Computed values

Tb2Te4O11 (C2/c), at a temperature of 300 K
functional: r2SCAN
median group velocity of heat-carrying phonons along the direction of highest thermal conductivity: 2.0 km s⁻¹
median τ of heat-carrying phonons along the κ_max direction: 12 ps

CaCuN (P42/mmc), at a temperature of 300 K
functional: r2SCAN
median vg of heat-carrying phonons along the direction of lowest κ: 2.1 km s⁻¹
median lifetime of phonons carrying heat along the worst-conducting direction: 8.4 ps

SbAsP2 (Cm), at 300 K
functional: r2SCAN+rVV10
median group velocity of heat-carrying phonons along the direction of highest thermal conductivity: 2.1 km s⁻¹
median τ of heat-carrying phonons along the κ_max direction: 21 ps

RuO2F (Pnna), at 300 K
functional: r2SCAN
median group velocity of heat-carrying phonons along the direction of highest thermal conductivity: 2.5 km s⁻¹
median τ of heat-carrying phonons along the κ_max direction: 16 ps

KNaSi2O5 (P21/c), at a temperature of 600 K
functional: r2SCAN
median vg of heat-carrying phonons along the direction of lowest κ: 2.0 km s⁻¹
median lifetime of phonons carrying heat along the worst-conducting direction: 2.3 ps

zinc orthoarsenite (Zn3As2O6) (P21/c), at a temperature of 300 K
functional: r2SCAN
median vg of heat-carrying phonons along the direction of lowest κ: 1.2 km s⁻¹
median lifetime of phonons carrying heat along the worst-conducting direction: 15 ps

α-gallium germanium telluride, at a temperature of 300 K
functional: r2SCAN+rVV10
median group velocity of heat-carrying phonons along the direction of highest thermal conductivity: 1.5 km s⁻¹
median τ of heat-carrying phonons along the κ_max direction: 53 ps

LaYO2Te (I4mm), at 600 K
functional: r2SCAN
median vg of heat-carrying phonons along the direction of lowest κ: 2.2 km s⁻¹
median lifetime of phonons carrying heat along the worst-conducting direction: 5.8 ps

Gd3WO6Cl3 (P63/m), at a temperature of 300 K
functional: r2SCAN
median group velocity of heat-carrying phonons along the direction of highest thermal conductivity: 2.0 km s⁻¹
median τ of heat-carrying phonons along the κ_max direction: 4.4 ps

SrGaAsO (P63mc), at a temperature of 600 K
functional: r2SCAN
median vg of heat-carrying phonons along the direction of lowest κ: 1.7 km s⁻¹
median lifetime of phonons carrying heat along the worst-conducting direction: 8.2 ps

MnFeSi2O6 (C2/c), at a temperature of 300 K
functional: r2SCAN+U
median group velocity of heat-carrying phonons along the direction of highest thermal conductivity: 2.5 km s⁻¹
median τ of heat-carrying phonons along the κ_max direction: 3.0 ps

Mn2PtSe6 (C2/m), at a temperature of 300 K
functional: r2SCAN+rVV10
median vg of heat-carrying phonons along the direction of lowest κ: 1.1 km s⁻¹
median lifetime of phonons carrying heat along the worst-conducting direction: 72 ps

Chinese purple (BaCuSi2O6) (I41/acd), at a temperature of 300 K
functional: r2SCAN
median vg of heat-carrying phonons along the direction of lowest κ: 1.4 km s⁻¹
median lifetime of phonons carrying heat along the worst-conducting direction: 4.2 ps

ordered Ge0.75Si0.25O2 (P3221), at a temperature of 600 K
functional: r2SCAN
median group velocity of heat-carrying phonons along the direction of highest thermal conductivity: 2.4 km s⁻¹
median τ of heat-carrying phonons along the κ_max direction: 6.9 ps

lanthanum ultraphosphate (LaP5O14) (P21/c), at a temperature of 300 K
functional: r2SCAN
median group velocity of heat-carrying phonons along the direction of highest thermal conductivity: 2.2 km s⁻¹

CaB2C6 (Fmm2), at a temperature of 300 K
functional: r2SCAN
median vg of heat-carrying phonons along the direction of lowest κ: 4.4 km s⁻¹
median lifetime of phonons carrying heat along the worst-conducting direction: 11 ps

BaAu2GeS4 (I222), at a temperature of 300 K
functional: r2SCAN+rVV10
median group velocity of heat-carrying phonons along the direction of highest thermal conductivity: 1.2 km s⁻¹
median τ of heat-carrying phonons along the κ_max direction: 9.5 ps

BaGd2Te4 (Pnma), at a temperature of 600 K
functional: r2SCAN+rVV10
median group velocity of heat-carrying phonons along the direction of highest thermal conductivity: 1.1 km s⁻¹
median τ of heat-carrying phonons along the κ_max direction: 5.6 ps

MnTeSe4 (C2/m), at 300 K
functional: r2SCAN+rVV10
median group velocity of heat-carrying phonons along the direction of highest thermal conductivity: 1.6 km s⁻¹
median τ of heat-carrying phonons along the κ_max direction: 11 ps

Ca2Al2Se5 (P-3m1), at a temperature of 300 K
functional: r2SCAN+rVV10
median vg of heat-carrying phonons along the direction of lowest κ: 1.4 km s⁻¹
median lifetime of phonons carrying heat along the worst-conducting direction: 69 ps

TaMoN (P4/nmm), at 600 K
functional: r2SCAN
median group velocity of heat-carrying phonons along the direction of highest thermal conductivity: 2.1 km s⁻¹
median τ of heat-carrying phonons along the κ_max direction: 13 ps

BiGaCr2S6 (P21/m), at a temperature of 300 K
functional: r2SCAN
median group velocity of heat-carrying phonons along the direction of highest thermal conductivity: 1.9 km s⁻¹
median τ of heat-carrying phonons along the κ_max direction: 13 ps

BaVO3Cl (Pnma), at a temperature of 600 K
functional: r2SCAN
median group velocity of heat-carrying phonons along the direction of highest thermal conductivity: 3.6 km s⁻¹
median τ of heat-carrying phonons along the κ_max direction: 0.36 ps

YbCuW2O8 (P2/c), at a temperature of 600 K
functional: r2SCAN
median vg of heat-carrying phonons along the direction of lowest κ: 1.3 km s⁻¹
median lifetime of phonons carrying heat along the worst-conducting direction: 2.3 ps

GaSe2 (P1), at 300 K
functional: r2SCAN+rVV10
median vg of heat-carrying phonons along the direction of lowest κ: 1.2 km s⁻¹
median lifetime of phonons carrying heat along the worst-conducting direction: 19 ps

trititanium pentaoxide (Ti3O5) (C2/m), at a temperature of 600 K
functional: r2SCAN+U
median group velocity of heat-carrying phonons along the direction of highest thermal conductivity: 3.2 km s⁻¹
median τ of heat-carrying phonons along the κ_max direction: 1.3 ps

NASICON-type CaHf4(PO4)6, at a temperature of 300 K
functional: r2SCAN
median heat-carrier speed: 2.8 km s⁻¹

AgAuS4 (P2/c), at a temperature of 600 K
functional: r2SCAN
median vg of heat-carrying phonons along the direction of lowest κ: 1.2 km s⁻¹
median lifetime of phonons carrying heat along the worst-conducting direction: 16 ps

YScS3 (Pnma), at a temperature of 600 K
functional: r2SCAN
median group velocity of heat-carrying phonons along the direction of highest thermal conductivity: 2.0 km s⁻¹
median τ of heat-carrying phonons along the κ_max direction: 1.2 ps

α-Hg2MoO4 (C2/c), at 600 K
functional: r2SCAN+rVV10
median vg of heat-carrying phonons along the direction of lowest κ: 0.91 km s⁻¹
median lifetime of phonons carrying heat along the worst-conducting direction: 6.2 ps

NaCuC2 (P4/mmm), at a temperature of 300 K
functional: r2SCAN
median heat-carrier speed: 9.0 km s⁻¹

Cs2Ga2As2O (C2/m), at 300 K
functional: r2SCAN+rVV10
median vg of heat-carrying phonons along the direction of lowest κ: 1.1 km s⁻¹
median lifetime of phonons carrying heat along the worst-conducting direction: 22 ps